DFT results

r2SCAN+U run on Li2FeGeO4 (space group Pmn21) finished: net magnetic moment μ = 0.00 Bohr magnetons per atom
r2SCAN run on tetragonal CuGaS₄Zn₂ (space group I-4, #82) finished: net magnetic moment μ = 0.00 Bohr magnetons per atom
r2SCAN+U+rVV10 run on monoclinic ClINi (space group C2/m, #12) finished: net magnetic moment μ = 0.00 Bohr magnetons per atom
r2SCAN run on monoclinic AsHS₂ (space group Cc, #9) finished: net magnetic moment μ = 0.00 Bohr magnetons per atom
B3LYP run on rhombohedral Ba₂LaO₆Ru (space group R-3, #148) finished: net magnetic moment μ = 0.30 Bohr magnetons per atom
r2SCAN run on orthorhombic Ir₂RhV (space group Amm2, #38) finished: net magnetic moment μ = 0.00 Bohr magnetons per atom
HSE06 run on Y3AgCuAuTe6 (space group P1) finished: net magnetic moment μ = 0.00 Bohr magnetons per atom
r2SCAN run on orthorhombic BaMnO₄Pb (space group Fmm2, #42), lattice parameters set to BaCaMnO₄ values finished: net magnetic moment μ = 0.00 Bohr magnetons per atom
r2SCAN run on orthorhombic CoIr₂Nb (space group Amm2, #38) finished: net magnetic moment μ = 0.00 Bohr magnetons per atom
r2SCAN run on tetragonal HfIn₃Ti₄ (space group P4/mmm, #123) finished: net magnetic moment μ = 0.00 Bohr magnetons per atom
rMS-RPBEl run on tetragonal AuCoRh₂ (space group I-4m2, #119) finished: net magnetic moment μ = 0.98 Bohr magnetons per atom
rSCAN run on Co3Al2 (space group P4/mmm), +1.5% biaxial strain in the (001) plane, other dimensions held finished: net magnetic moment μ = 0.54 Bohr magnetons per atom
LDA+U run on tetragonal AgGdS₂ (space group I4₁md, #109) finished: net magnetic moment μ = 1.75 Bohr magnetons per atom
PBEsol run on Co3Pt5 (space group P4/mmm) finished: net magnetic moment μ = 0.94 Bohr magnetons per atom
r2SCAN run on tetragonal Au₂InPu₂ (space group P4/mbm, #127) (remark: not the ground state) finished: net magnetic moment μ = 2.22 Bohr magnetons per atom
r2SCANh run on monoclinic BrDyH₂O₂ (space group P2₁/m, #11) (remark: 4f moments left out) finished: net magnetic moment μ = 0.00 Bohr magnetons per atom